Calculated properties

r2SCAN+rVV10 run on NbSn₃Te₅ (space group P1) finished: volume of the unit cell (45 atoms) = 1370 Å³
PET-OMAD-S (machine-learned potential) run on LiHg2InSe2S2 (space group P-4) finished: volume of the unit cell = 405.6 Å³, number of atoms in the cell = 16
r2SCAN+D3(BJ) run on 4Hb-TaSe₂ (space group P6₃/mmc) finished: cell volume = 262.9 Å³, number of formula units Z = 4
DFT-PBEsol run on MoPdCo2Ge2 (space group P4mm) finished: conventional cell volume = 80.05 Å³, number of formula units Z = 1